First-principles data

Q: What does PBEsol+DMFT give for CoIrF6 (R-3)?
A: The long-time d-shell moment in the paramagnet (maximum over sites) is 2.874 μ_B and the maximum equal-time d-shell moment is 2.899 μ_B.